Simulation summary

At the r2SCAN level, rhombohedral CuInAl3GaO8 [R3m] shows a ρ of 5.352 g/cc, an average nearest-neighbor distance of 1.933 angstrom, a lattice parameter a of 5.803 angstrom, a c of 14.59 angstrom, an average nearest-neighbor distance around Al (CN = 6) of 1.924 angstrom and an average nearest-neighbor distance around Ga (CN = 6) of 1.998 angstrom.

According to r2SCAN+rVV10, amorphous Si87Mg13 oxynitride with 80% N (remark: a learned potential made the glass) has a mass density of 2.918 g/cc, a Young's modulus of elasticity of 209.875 GPa, an average coordination number of the cations of 4.105, an average bond length of 1.792 angstrom and a formation energy per atom (E_form) of -1.424 eV per atom.

According to r2SCAN, monoclinic CdTi2Se4 [C2/m] has a ρ of 5.52 g/cc, an energy relative to the most stable decomposition products of 80 meV per atom, a cohesive energy of 4.04 eV per atom and a N(EF) of 0.25 per eV per atom.

At the r2SCAN+D3(BJ) level, rhombohedral P4S3 [R-3m] shows a ρ of 2.932 g/cc, an average nearest-neighbor distance of 2.357 angstrom, a lattice parameter a of 3.406 angstrom, a c of 74.44 angstrom and a first-shell ⟨d⟩ at the P site of 2.384 angstrom. In experiments on P4S3 (Pnma), the density is 2.06 g/cm³ (from lattice constants, X-ray).

At the a learned potential level, Si26.2Al11.8O45.9N16.1 glass shows a mass density of 2.636 g/cc, a number density of 78.813 atoms/nm³ and an average coordination number of the cations of 4.066.

According to r2SCAN, cubic Sr4Re6O19 [I23] has a ρ of 7.50 g/cc, an energy relative to the most stable decomposition products of 11 meV per atom, a cohesive energy of 5.89 eV per atom and a N(EF) of 0.36 per eV per atom.

According to r2SCAN+rVV10, Bi2Se3 [C2/m] has a ρ of 7.56 g/cc, an energy relative to the most stable decomposition products of 62 meV per atom and a cohesive energy of 3.02 eV per atom. In experiments on Bi2Se3 (R-3m), the cohesive energy is 2.62 eV per atom (heats of formation). In experiments on Bi2Se3 (tetradymite, R-3m), the density is 7.51 g/cm³.

At the r2SCAN+rVV10 level, triclinic AgCu2PO4 [P-1] shows a ρ of 5.84 g/cc, an energy relative to the most stable decomposition products of 49 meV per atom, a cohesive energy of 4.63 eV per atom and a N(EF) of 0.06 per eV per atom.

At the r2SCAN level, orthorhombic Sr4Zn3Ge [Amm2] shows a ρ of 4.19 g/cc, an energy relative to the most stable decomposition products of 43 meV per atom, a cohesive energy of 2.27 eV per atom and a N(EF) of 0.62 per eV per atom.

At the PBEsol level, orthorhombic Ba3Nb2Mo2O12 [Ama2] shows a ρ of 6.39 g/cc, an energy relative to the most stable decomposition products of 23 meV per atom and a N(EF) of 0.29 per eV per atom.

According to r2SCAN+rVV10, La-Ti-Y-O glass (cation ratio La:Ti:Y = 71:15:14) (remark: a learned potential made the glass) has a mass density of 5.79 g/cc.

At the r2SCAN level, orthorhombic Mg4PdGa2 [Cmmm] shows a ρ of 4.35 g/cc, an energy relative to the most stable decomposition products of 38 meV per atom, a cohesive energy of 2.69 eV per atom and a N(EF) of 0.26 per eV per atom.

According to r2SCAN+rVV10, tetragonal HfAu2 [I4/mmm] has a ρ of 17.50 g/cc, a cohesive energy of 5.38 eV per atom and a N(EF) of 0.357 per eV per atom.

According to r2SCAN, tetragonal Sr3Zr2O7 [I4/mmm] has a ρ of 5.16 g/cc, an energy relative to the most stable decomposition products of 37 meV per atom and a cohesive energy of 6.51 eV per atom.

At the r2SCAN level, Zr6VGa2 [P-62m] shows a ρ of 6.56 g/cc.

At the r2SCAN level, Nd(OH)2Br [P21/m] shows a ρ of 5.27 g/cc and an energy relative to the most stable decomposition products of -52 meV per atom.

At the r2SCAN+rVV10 level, monoclinic ZrV2S2Se4 [C2/m] shows a ρ of 4.989 g/cc, an average nearest-neighbor distance of 2.457 angstrom, a lattice parameter a of 13.61 angstrom, a b of 3.478 angstrom, a c of 8.479 angstrom and a lattice parameter β (conventional cell) of 108.1 °.

At the r2SCAN level, orthorhombic LaPdCu4 [Cmmm] shows a ρ of 8.672 g/cc, an average nearest-neighbor distance of 2.590 angstrom, a lattice parameter a of 4.991 angstrom, a b of 9.400 angstrom, a c of 4.077 angstrom and a first-shell ⟨d⟩ at the Cu site of 2.635 angstrom.

According to r2SCAN, trigonal Sc2CrMoN5 [P3m1] has a ρ of 5.62 g/cc, an energy relative to the most stable decomposition products of 72 meV per atom, a cohesive energy of 5.82 eV per atom and a N(EF) of 0.06 per eV per atom.

At the r2SCAN+U level, orthorhombic CaNiMoO4(O2) [P212121] shows a ρ of 4.35 g/cc and an energy relative to the most stable decomposition products of 218 meV per atom.

According to r2SCAN+rVV10, Zr-Hf-Ti-La-O glass (cation ratio Zr:Hf:Ti:La = 39:35:17:9) (remark: a learned potential made the glass) has a mass density of 6.73 g/cc.

According to r2SCAN, iron-boron glass (67 at.% Fe and 33 at.% B) (remark: a learned potential made the glass) has a mass density of 7.070 g/cc, a mean coordination number of 11.805, an average bond length of 2.386 angstrom and a formation energy per atom (E_form) of -0.030 eV per atom.

At the r2SCAN level, HfNi2N [P2/c] shows a ρ of 11.39 g/cc, an energy relative to the most stable decomposition products of 49 meV per atom, a cohesive energy of 6.04 eV per atom and a N(EF) of 0.73 per eV per atom.

According to r2SCAN+rVV10, rhombohedral YAg3PdO4 [R3] has a ρ of 6.98 g/cc, an energy relative to the most stable decomposition products of 122 meV per atom and a cohesive energy of 4.56 eV per atom.

At the r2SCAN level, YCo3GeB [P6/mmm] shows a ρ of 7.77 g/cc, an energy relative to the most stable decomposition products of 26 meV per atom, a cohesive energy of 5.15 eV per atom and a N(EF) of 0.32 per eV per atom.

At the r2SCAN+rVV10 level, rhombohedral Ag2TaSbO6 [R3] shows a ρ of 7.55 g/cc, an energy relative to the most stable decomposition products of 65 meV per atom and a cohesive energy of 5.13 eV per atom.

According to r2SCAN, tetragonal TaNbRhAu [P4mm] (remark: elastically unstable) has a ρ of 14.1 g/cc.

According to r2SCAN+D4, monoclinic SbOF [P21/c] has a ρ of 5.38 g/cc and an energy relative to the most stable decomposition products of -7 meV per atom.

According to r2SCAN+rVV10, rhombohedral AsS3 [R32] has a ρ of 2.29 g/cc, an energy relative to the most stable decomposition products of 91 meV per atom and a cohesive energy of 3.09 eV per atom.

At the r2SCAN level, BaSr17 [C2/m] shows a ρ of 2.59 g/cc.

At the r2SCAN level, orthorhombic ordered Y2As0.5Sb0.5Bi [Cmmm] shows a ρ of 6.847 g/cc, an average nearest-neighbor distance of 3.050 angstrom, a lattice parameter a of 8.747 angstrom, a b of 12.35 angstrom, a c of 4.356 angstrom and an average nearest-neighbor distance around Sb (CN = 6) of 3.159 angstrom.

At the r2SCAN level, hexagonal Mo2InC [P-6m2] shows a ρ of 9.199 g/cc, an average nearest-neighbor distance of 2.374 angstrom, a lattice parameter a of 2.971 angstrom, a c of 7.527 angstrom and a mean bond length between the In site and its 12 nearest neighbours of 2.970 angstrom.